Simulation summary

Q: What does r2SCAN+rVV10 give for Bi₃NbO₅Cl₄ [P2₁/m, monoclinic]?
A: The conventional cell volume is 488.0 Å³, the number of atoms in the cell is 26 and the volume per atom is 18.77 Å³.

Task: estimate the GGA-PBEsol result for Mg2ZnO3 [P-3m1].
Answer: unit cell volume 56.79 Å³ and number of atoms in the cell 6

Task: estimate the AM05 result for Na₂WO₄ [Fd3̄m, cubic].
Answer: unit cell volume (Z = 8) 777.3 Å³

Task: estimate the r2SCAN+U result for Fe₂GaCrO₆ [Pna2₁, orthorhombic].
Answer: unit-cell volume 418.0 Å³ and number of formula units Z 4

Task: estimate the r²SCAN result for ThIrPd [I4/mmm, tetragonal].
Answer: unit cell volume 247.4 Å³ and number of atoms in the cell 12

Task: estimate the GGA-PBEsol result for ScPt₂Ga₇ [I4/mmm, tetragonal].
Answer: volume of the conventional unit cell (20 atoms) 341.6 Å³

Task: estimate the HSE result for Zr₂AgCu [P4mm, tetragonal].
Answer: unit cell volume 75.37 Å³ and number of atoms in the cell 4

Q: What does r²SCAN give for In₂SbTe [P4/mmm, tetragonal]?
A: The volume of the unit cell is 116.1 Å³, the number of formula units Z is 1 and the volume per atom is 29.02 Å³.

Q: What does SevenNet-0 (machine-learned potential) give for HfZrRe₂Si₂ [Pm, monoclinic]?
A: The volume of the conventional unit cell is 290.2 Å³ and the number of atoms in the cell is 18.

Q: What does HSEsol give for Be₄BPS₄ [R3m, rhombohedral]?
A: The unit cell volume (hexagonal axes) is 405.6 Å³ and the number of atoms in the cell is 30.

Task: estimate the r²SCAN result for ZrVGe₂ [Pnnm, orthorhombic].
Answer: unit cell volume (Z = 12) 801.6 Å³

Task: estimate the r2SCAN+U result for K₃ZnW₂O₉ [P2₁/c, monoclinic].
Answer: cell volume (60 atoms) 1130 Å³ and volume per atom 18.84 Å³

Q: What does r²SCAN give for K2MnVF6 [Fm-3m]?
A: The unit-cell volume (40 atoms) is 570.8 Å³ and the volume per atom is 14.27 Å³.

Task: estimate the HSE result for Cs₂SnClBr₅ [I4mm, tetragonal].
Answer: unit cell volume 678.4 Å³ and number of atoms in the cell 18

Q: What does GGA-PBEsol give for IrNiSi₄ [R3̄m, rhombohedral]?
A: The cell volume (hexagonal axes) is 255.4 Å³, the number of formula units Z is 3 and the volume per atom is 14.19 Å³.

Q: What does r²SCAN give for MgHfH₄ [R3̄m, rhombohedral]?
A: The volume of the conventional unit cell (hexagonal axes, 18 atoms) is 155.0 Å³.